DFT results

HSE06 + SOC run on AlScCO [R-3m] finished: intrinsic electrical conductivity divided by the relaxation time at 600 K = 0.00016 ×10¹⁸ per Ω m s, intrinsic electrical conductivity divided by the relaxation time at 900 K = 0.012 ×10¹⁸ per Ω m s
r2SCAN meta-GGA run on corundum Al2O3, interstitial arsenic diffusion, singly negative finished: migration energy (Em) for three-dimensional transport = 1.33 eV
r2SCAN+D3 run on cubic ScF3 finished: calculated minimum direct band gap = 7.53 eV
DFT (PBEsol) run on RhTa5 [Cmmm] finished: formation energy per atom = -0.20 eV per atom
r2SCAN+rVV10 run on NpBi2Cs3Se6 [C2/m] finished: total magnetic moment per atom = 0.00 μ_B/atom
r2SCAN+rVV10 run on amorphous Ge32Se39Te29 (remark: a learned potential made the glass) finished: clamped-ion relative permittivity = 9.37, ε_static = 15.5
r2SCAN+rVV10 run on HfPu2Tl2Se6 [C2/m] finished: total magnetic moment per atom = 0.91 μ_B/atom
r2SCAN meta-GGA run on Cu2PbO4 [I4_1/a] finished: modulus of rigidity = 59 GPa, Young modulus = 156 GPa